Calculated properties

MnO(SeO4) in C2/c, No. 15 was studied in r2SCAN+U and HSE06, where its high-frequency dielectric constant equals 5.43, its ionic part of the relative permittivity equals 10.9, its refractive index equals 2.33, its optical anisotropy Δn equals 0.659, its optical reflectivity at photon energies below Eg equals 0.160 and its αe equals 12.0 Å³ per formula unit.

lithium orthoniobate (Li3NbO4) in P2/c, No. 13 was studied in DFT-HSE06, where its high-frequency dielectric constant equals 3.63, its refractive index equals 1.90, its optical anisotropy Δn equals 0.173, its optical reflectivity at photon energies below Eg equals 0.097 and its αe equals 8.28 Å³ per formula unit.

Within r2SCAN+U and HSE06, K2Co(HPO3)2·2H2O in C2/m, No. 12 is found to have a high-frequency dielectric constant of 2.39, an ionic part of the relative permittivity of 4.00, a refractive index of 1.55, an optical anisotropy Δn of 0.069, an optical reflectivity at photon energies below Eg of 0.046 and an αe of 16.7 Å³ per formula unit.

Gd2HfO5 in C2/c was studied in r2SCAN and HSE06, where its high-frequency dielectric constant equals 3.87, its ionic part of the relative permittivity equals 16.5, its refractive index equals 1.97, its optical anisotropy Δn equals 0.072, its optical reflectivity at photon energies below Eg equals 0.106 and its αe equals 13.5 Å³ per formula unit.

LiCaUF8 in I-4, No. 82 was studied in r2SCAN+U and HSE06, where its high-frequency dielectric constant equals 2.31, its ionic part of the relative permittivity equals 6.81, its refractive index equals 1.52, its optical anisotropy Δn equals 0.032, its optical reflectivity at photon energies below Eg equals 0.043 and its αe equals 10.8 Å³ per formula unit.

Within DFT-r2SCAN, Na4SnO3 in Cc, No. 9 is found to have a high-frequency dielectric constant of 3.48, an ionic part of the relative permittivity of 4.33, a refractive index of 1.87, an optical anisotropy Δn of 0.046, an optical reflectivity at photon energies below Eg of 0.091 and an αe of 14.3 Å³ per formula unit.

Within DFT-HSE06, In2AlN3 in Cmc21 is found to have a high-frequency dielectric constant of 5.66, a refractive index of 2.38, an optical anisotropy Δn of 0.021, an optical reflectivity at photon energies below Eg of 0.166 and an αe of 11.8 Å³ per formula unit.

RbSc2NbO6 in R-3 was studied in PBE0, where its high-frequency dielectric constant equals 3.06, its min ω_opt(Γ) equals 45 1/cm and its highest zone-centre phonon wavenumber with the longitudinal-optical (LO) correction equals 707 1/cm.

Within DFT-HSE06, BaCa4Co2N4 in P4/ncc is found to have a high-frequency dielectric constant of 5.94, a refractive index of 2.44, an optical anisotropy Δn of 0.043, an optical reflectivity at photon energies below Eg of 0.175 and an αe of 31.1 Å³ per formula unit.

Mg2ScCr3Se8 in R-3m, No. 166 was studied in DFT-HSE06, where its high-frequency dielectric constant equals 7.37, its refractive index equals 2.71, its optical anisotropy Δn equals 0.099, its optical reflectivity at photon energies below Eg equals 0.213 and its αe equals 51.6 Å³ per formula unit.

iridium trifluoride (IrF3) in R-3c, No. 167 was studied in DFT-HSE06, where its high-frequency dielectric constant equals 3.58, its refractive index equals 1.89, its optical anisotropy Δn equals 0.060, its optical reflectivity at photon energies below Eg equals 0.095 and its αe equals 5.33 Å³ per formula unit.

Within DFT-HSE06, orthoferrite EuFeO3 in Pnma is found to have a high-frequency dielectric constant of 5.29, a refractive index of 2.30, an optical anisotropy Δn of 0.017, an optical reflectivity at photon energies below Eg of 0.155 and an αe of 8.16 Å³ per formula unit.

Hg3Te2Br2 in I2_13, No. 199 was studied in r2SCAN and r2SCAN+rVV10, where its high-frequency dielectric constant equals 6.80, its ionic part of the relative permittivity equals 11.6, its refractive index equals 2.61, its optical anisotropy Δn equals 0.000, its optical reflectivity at photon energies below Eg equals 0.199 and its αe equals 34.5 Å³ per formula unit.

Within DFT-HSE06, Hf3SnO8 in P2, No. 3 is found to have a high-frequency dielectric constant of 4.08, a refractive index of 2.02, an optical anisotropy Δn of 0.062, an optical reflectivity at photon energies below Eg of 0.114 and an αe of 17.6 Å³ per formula unit.

Within DFT-HSE06, herbertsmithite (Cu3Zn(OH)6Cl2) is found to have a high-frequency dielectric constant of 3.22, a refractive index of 1.79, an optical anisotropy Δn of 0.023, an optical reflectivity at photon energies below Eg of 0.081 and an αe of 19.2 Å³ per formula unit.

Within DFT-r2SCAN, wurtzite lithium chloride is found to have a high-frequency dielectric constant of 2.39, an ionic part of the relative permittivity of 2.06, a refractive index of 1.55, an optical anisotropy Δn of 0.008, an optical reflectivity at photon energies below Eg of 0.046 and an αe of 3.09 Å³ per formula unit. As measured, LiCl (Fm-3m) has an electronic permittivity of 2.78. As measured, LiCl (NaCl type, Fm-3m) has a refractive index of 1.662 (at 589 nm, 291 K).